Calculated properties

Calculations on Hg3Se2Cl2 (space group No. 199) with r2SCAN+rVV10 yield a main component V_zz of the EFG tensor at Se of -6.81 ×10²¹ V/m², an EFG asymmetry (Se) of 0.00, a main component V_zz of the EFG tensor at Cl of -3.90 ×10²¹ V/m², an EFG asymmetry (Cl) of 0.00, an abs(C_Q) for Cl of 7.71 MHz and a highest Cl NQR frequency of 3.86 MHz. With r2SCAN meta-GGA, we obtain for KC3O3 (space group No. 70) a main component V_zz of the EFG tensor at K of -1.22 ×10²¹ V/m², an EFG asymmetry (K) of 0.70, an abs(C_Q) for K of 1.77 MHz and a highest K NQR frequency of 0.957 MHz. Calculations on ZnBe2S3 (zinc beryllium sulfide) (space group No. 43) with r2SCAN meta-GGA yield a main component V_zz of the EFG tensor at Zn of 0.73 ×10²¹ V/m², an EFG asymmetry (Zn) of 0.28, an abs(C_Q) for Zn of 2.17 MHz and a highest Zn NQR frequency of 0.640 MHz. With r2SCAN meta-GGA, we obtain for intermetallic TaNbMo14 (space group No. 65) a main component V_zz of the EFG tensor at Ta of -2.62 ×10²¹ V/m², an EFG asymmetry (Ta) of 0.10, an abs(C_Q) for Ta of 200 MHz, a highest Ta NQR frequency of 42.9 MHz, a main component V_zz of the EFG tensor at Nb of -1.24 ×10²¹ V/m² and an EFG asymmetry (Nb) of 0.12.